[Meep, on r2SCAN] hexagonal ReOs3 (#194): wire grid polarizer contrast ratio at 193 nm = 19.4 dB, wire-grid polarizer transmittance at 193 nm = 42 %